Simulation summary

crystal & space group & method & spin splitting between the valence band edges [eV] & conduction band edge splitting ΔEc between spin channels [eV] \\
\hline
MnAc6Ge2S14 & P3, #143 & r2SCAN+rVV10 & 0.50 & 0.07 \\